[r2SCAN meta-GGA] Sr-Mg-Hf-Pt compound SrMgHfPt2 (I-4m2): cell volume = 224.8 Å³, number of formula units Z = 2
[r2SCAN meta-GGA] Sr-In-Sn compound Sr3In2Sn4 (C2/m): unit cell volume (18 atoms) = 591.5 Å³
[r2SCAN meta-GGA] B20 RhSi (P213): volume of the unit cell = 102.6 Å³, number of atoms in the cell = 8
[PET-OMat-S (machine-learned potential)] Ru-Co-Ni compound RuCoNi (P3m1): volume of the conventional unit cell = 36.08 Å³, number of atoms in the cell = 3
[DFT-LDA] ZnHg4Se2Te3 (I-4m2): volume of the conventional unit cell = 587.8 Å³, number of formula units Z = 2
[rVV10] LuSc3C2Cl4 (Pm) (remark: doubtful: it relaxed to a cell whose proportions differ from the given one's by over 8%): unit cell volume (Z = 1) = 187.9 Å³
[DFT (PBEsol)] CeHf (R-3m): unit cell volume (hexagonal axes, Z = 3) = 140.5 Å³
[r2SCAN meta-GGA] Sn6ON7 (R3m): unit-cell volume (hexagonal axes, Z = 3) = 570.8 Å³, volume per atom = 13.59 Å³
[r2SCAN+U] manganese vanadium fluoride (MnVF6) (R-3): unit-cell volume (hexagonal axes) = 316.6 Å³, number of formula units Z = 3
[r2SCAN meta-GGA] niobium iron silicide (NbFeSi) (Cmcm): unit cell volume (Z = 4) = 167.2 Å³
[r2SCAN meta-GGA] scandium tungsten boride (Sc3WB7) (Cmcm): unit cell volume (44 atoms) = 458.0 Å³, volume per atom = 10.41 Å³
[GFN1-xTB (tight binding)] ordered Al0.5Ga0.5As (Cm): unit cell volume = 182.4 Å³, number of atoms in the cell = 8